DFT results

[r2SCAN with spin–orbit coupling] rhombohedral Sb₂Te₃, holes (remark: The undoped crystal's own electrons and holes change the coefficient by 10 μV/K or more up to 10¹⁸ per cm³ at 300 K, up to 10¹⁹ at 600 K and up to 10²⁰ at 900 K, and the second set's often at heavier doping and lower temperature too. Those values hang on the gap, and on giving electrons and holes the same relaxation time. r2SCAN usually makes a gap too narrow. HSE06 gives these bands a gap of 0.04 eV): Seebeck coefficient at 900 K (doping 1e+18 per cm³) = 43 μV/K, Seebeck coefficient at 900 K (doping 1e+19 per cm³) = 81 μV/K, Seebeck coefficient at 900 K (doping 1e+20 per cm³) = 198 μV/K, Seebeck coefficient at 900 K (doping 1e+21 per cm³) = 94 μV/K
[DFT (r2SCAN)] Rh₃Pt₅ in Cmmm: nearest neighbours (Rh–Pt) = 2.73 Å, nearest neighbours (Rh–Rh) = 2.74 Å, nearest neighbours (Pt–Pt) = 2.75 Å
[DFT-PBEsol] ScVSi in P4/nmm: volume = 16.1 Å³/atom
[DFT (r2SCAN)] TiTa₂Ru₃ in P4/mmm: elastic constant (C11) = 406 GPa, elastic constant (C12) = 158 GPa, elastic constant (C13) = 205 GPa, elastic constant (C33) = 337 GPa, elastic constant (C44) = 88.0 GPa, elastic constant (C66) = 88.2 GPa
[DFT (r2SCAN)] Mo2B in I4/m, (111) surface: surface energy = 3.40 J/m2
[r2SCAN with spin–orbit coupling] GaCrWO₆ in P4₂nm: magnetic anisotropy constant = -0.046 MJ/m³, magnetic anisotropy energy = -0.027 meV per magnetic atom
[DFT (r2SCAN)] Ag5H4F in R-3m: density = 8.368 g/cm³, mean distance to the nearest neighbour = 2.113 Å, lattice constant a = 3.162 Å, lattice constant c = 38.67 Å, mean distance from the Ag site to its 6 nearest neighbours = 2.255 Å
[DFT (r2SCAN)] MgNi2Si2 in I4/mmm: mean interband ε2 from 800 to 2500 nm = 39
[DFT (r2SCAN)] HfTi₂ in Cmcm: absorption of a small sphere in water (400 to 700 nm) = 12 μm²/μm³, absorption of a small sphere in water (700 to 1350 nm) = 4.1 μm²/μm³
[hybrid DFT (HSE06)] TeSO₄ in Ima2: calculated band gap = 4.45 eV
[DFT (r2SCAN)] Sc₅HfP₆ in C2/m: permittivity at 633 nm (ε1) = 10, permittivity at 633 nm (ε2) = 12
[r2SCAN+rVV10] LiAgThSe3 in Cmcm: calculated least direct gap with spin-orbit coupling = 2.28 eV